First-principles data

## CdZn3Se4 (P-43m, no. 215)
DFT (r2SCAN) results
rms displacement along one axis (Zn, 0 K): 5.0 pm
rms displacement along one axis (Zn, 300 K): 11.8 pm
rms displacement along one axis (Se, 0 K): 4.3 pm
rms displacement along one axis (Se, 300 K): 10.1 pm
rms displacement along one axis (Cd, 0 K): 4.5 pm
rms displacement along one axis (Cd, 300 K): 12.3 pm

## tetragonal silver indium disulfide
DFT (r2SCAN) results
rms displacement along one axis (S, 0 K): 5.5 pm
rms displacement along one axis (S, 300 K): 13.0 pm
rms displacement along one axis (Ag, 0 K): 5.8 pm
rms displacement along one axis (Ag, 300 K): 19.3 pm
rms displacement along one axis (In, 0 K): 4.3 pm
rms displacement along one axis (In, 300 K): 12.3 pm

## Sr2ZnS3 (Pnma, no. 62)
DFT (r2SCAN) results
rms displacement along one axis (S, 0 K): 5.3 pm
rms displacement along one axis (S, 300 K): 9.5 pm
rms displacement along one axis (Zn, 0 K): 4.6 pm
rms displacement along one axis (Zn, 300 K): 9.9 pm
rms displacement along one axis (Sr, 0 K): 4.4 pm
rms displacement along one axis (Sr, 300 K): 10.0 pm